Computed values

Within PET-OMat-S (machine-learned potential), tetragonal Pb5 Se2 Te3 [#139] is found to have a unit cell volume of 666.5 Å³ and a number of formula units Z of 2.
Within DFT-r2SCAN, cubic Al1 Ba1 Zn2 [#225] is found to have a volume of the unit cell (Z = 4) of 374.6 Å³.
Within DFT-PBEsol, hexagonal Fe2 Pu1 [#194] (remark: doubtful: the cells may be in different spin or electronic states, so their differences needn't come from the stated change) is found to have a cell volume (Z = 4) of 152.7 Å³ and a volume per atom of 12.73 Å³.
Within DFT-r2SCAN, PdIr3O8 [Cmmm] is found to have a cell volume (Z = 2) of 256.8 Å³.
Within WC, tetragonal Mg1 Ti2 Zr1 [#99] is found to have a unit cell volume (4 atoms) of 77.58 Å³.
Within optB88-vdW, tetragonal Al2 Au2 Y1 [#139] is found to have a unit cell volume (10 atoms) of 201.9 Å³.
Within optB86b-vdW, monoclinic Cl1 Mo1 Nb1 O5 [#6] is found to have a volume of the unit cell (Z = 1) of 127.4 Å³ and a volume per atom of 15.93 Å³.
Within HISS, trigonal Au9 Li1 Pd2 [#164] is found to have a unit-cell volume (Z = 1) of 200.8 Å³.